* LaBi3S6 (P2_1/m, no. 11): DFT (r2SCAN) electronic part of the relative permittivity (ε_el) 10.18
* wurtz-stannite Ag2CdGeS4: DFT (r2SCAN) electronic part of the relative permittivity (ε_el) 6.30, frequency of the lowest Γ-point optical mode 29 cm^-1, highest zone-centre vibrational frequency including the LO shift 402 cm^-1
* CsLiHfSe3 (Cmcm, no. 63): DFT (r2SCAN) electronic part of the relative permittivity (ε_el) 6.12, frequency of the lowest Γ-point optical mode 34 cm^-1, highest zone-centre vibrational frequency including the LO shift 455 cm^-1, mean infrared-active phonon frequency 45 cm^-1
* BaBrCl (barium bromide chloride) (F-43m, no. 216): DFT (r2SCAN) electronic part of the relative permittivity (ε_el) 2.96
* PbBeGeO4 (R3, no. 146): DFT (r2SCAN) electronic part of the relative permittivity (ε_el) 3.68, frequency of the lowest Γ-point optical mode 26 cm^-1, highest zone-centre vibrational frequency including the LO shift 931 cm^-1, mean infrared-active phonon frequency 27 cm^-1
* AcBO3 (R3m, no. 160): DFT (r2SCAN) electronic part of the relative permittivity (ε_el) 3.53
* RbSbTe2 (Fd-3m, no. 227): DFT (r2SCAN) electronic part of the relative permittivity (ε_el) 11.81
* NaAlI4 (sodium tetraiodoaluminate) (I-4, no. 82): DFT (r2SCAN) electronic part of the relative permittivity (ε_el) 3.10
* KNaLuF5 (Ama2, no. 40): DFT (r2SCAN) electronic part of the relative permittivity (ε_el) 2.05
* K2MgF4 (I4/mmm): DFT (r2SCAN) electronic part of the relative permittivity (ε_el) 1.96, frequency of the lowest-lying optical mode 117 cm^-1, highest zone-centre vibrational frequency including the LO shift 551 cm^-1
* LiSCN (lithium thiocyanate) (Pmn2_1, no. 31): DFT (r2SCAN) electronic part of the relative permittivity (ε_el) 3.24, frequency of the lowest Γ-point optical mode 52 cm^-1, highest zone-centre vibrational frequency including the LO shift 2092 cm^-1, mean infrared-active phonon frequency 217 cm^-1
* CdSnF6 (R-3, no. 148): DFT (r2SCAN) electronic part of the relative permittivity (ε_el) 2.20, frequency of the lowest Γ-point optical mode 106 cm^-1, highest zone-centre vibrational frequency including the LO shift 630 cm^-1